Simulation summary

| Formula | Symmetry | System | Theory | Theoretical energy band gap [eV] | experiment |
|---|---|---|---|---|---|
| InGaPAs | R3m | -4.5% (0001) biaxial strain | DFT (LDA) | 0.00 | - |
| CsUO3 | Pm-3m | - | DFT-HSE06 | 3.70 | - |
| KLaAs | Imm2 | at 6 GPa | DFT-r2SCAN | 0.00 | - |
| LiMg$_2$AlSe$_4$ | I$\bar{4}$ | - | DFT-HSE06 | 3.66 | - |
| α-strontium cyanamide | Pnma | - | DFT-HSE06 | 4.84 | - |
| BaSc$_2$O(BO$_3$)$_2$ | R32 | - | DFT-HSE06 | 5.71 | - |
| In$_2$GeO | I$\bar{4}$2d | - | DFT-HSE06 | 0.00 | - |
| Hg$_4$Ti$_6$Ta$_4$O$_{25}$ | P$\bar{1}$ | - | r²SCANh | 2.90 | - |
| TlCa$_3$I$_8$ | R$\bar{3}$m | - | r²SCAN+rVV10 | 0.00 | - |
| gamma-CuI | F-43m | - | HSE06+D3 | 2.74 | band gap 3.1 eV (zincblende) |
| Pd$_5$Si$_2$F$_2$ | P2$_1$ | - | DFT-r2SCAN | 0.00 | - |
| LaNiB3O7 | Cmme | - | r²SCAN+U | 3.93 | - |